{"compound": "CaZrP", "space_group": "P4/nmm", "system": "(100) surface, 14.4 Å film", "method": "HSE06", "density of states within about 0.2 eV of the Fermi energy [states/eV per atom]": 0.357}
{"compound": "Ge₂Se₆Te", "space_group": "C2/m", "system": "(010) in-plane biaxial strain of +0.8%", "method": "HSE06", "density of states within about 0.2 eV of the Fermi energy [states/eV per atom]": 0.069}
{"compound": "MgSi₃Sr", "space_group": "I4̄m2", "method": "HSE06", "density of states within about 0.2 eV of the Fermi energy [states/eV per atom]": 0.266}
{"compound": "Ge₂LaNi₂Zr", "space_group": "P3̄m1", "method": "r2SCAN", "density of states within about 0.2 eV of the Fermi energy [states/eV per atom]": 0.516, "ħω_p (directional average) [eV]": 3.456, "ωp (basal plane) [eV]": 3.451, "ωp ∥ c [eV]": 3.465, "product of resistivity and electron mean free path, averaged over directions [10⁻¹⁶ Ω m²]": 19.04, "ρλ figure of merit for basal-plane transport [10⁻¹⁶ Ω m²]": 19.74}
{"compound": "IrSn₂", "space_group": "Fm3̄m", "method": "MS2", "density of states within about 0.2 eV of the Fermi energy [states/eV per atom]": 0.406, "avg. Fermi velocity vF [10⁵ m/s]": 7.935}
{"compound": "AsC₂GaMo₄", "space_group": "P6̄m2", "system": "lattice fixed to that of V₄GaC₂As", "method": "optB88-vdW", "density of states within about 0.2 eV of the Fermi energy [states/eV per atom]": 0.559}
{"compound": "Zr2Te", "space_group": "Cmcm", "system": "-3% biaxial strain in the (010) plane", "method": "rMS-RPBEl", "density of states within about 0.2 eV of the Fermi energy [states/eV per atom]": 0.644}
{"compound": "CdGa₂Pt₂", "space_group": "P3̄m1", "method": "SCAN", "density of states within about 0.2 eV of the Fermi energy [states/eV per atom]": 0.330}
{"compound": "CuNiSn₄", "space_group": "P4/mmm", "method": "HSE12s", "density of states within about 0.2 eV of the Fermi energy [states/eV per atom]": 0.341, "polycrystalline shear modulus in the Voigt-Reuss-Hill approximation [GPa]": 20.66, "modulus of elasticity (Hill average) [GPa]": 56.93, "stiffness matrix element C11 [GPa]": 89.26, "stiffness matrix element C12 [GPa]": 70.33, "stiffness matrix element C13 [GPa]": 66.22}
{"compound": "ZrIr2Zn", "space_group": "P4/mmm", "system": "-0.75% biaxial strain in the (110) plane", "method": "HSE06", "density of states within about 0.2 eV of the Fermi energy [states/eV per atom]": 0.143, "strain energy Es [meV/atom]": 2.198, "average in-plane stress (σxx + σyy)/2 (tensile > 0) [GPa]": -3.160}
{"compound": "GePdRu₃Si₂Zr₂", "space_group": "Amm2", "method": "vdW-DF2", "remark": "doubtful: the average over energy may be far from the value at the Fermi level itself, and can even change the other way", "density of states within about 0.2 eV of the Fermi energy [states/eV per atom]": 0.662}
{"compound": "Hf2Ti2CN3", "space_group": "P4mm", "method": "r2SCAN", "density of states within about 0.2 eV of the Fermi energy [states/eV per atom]": 0.303}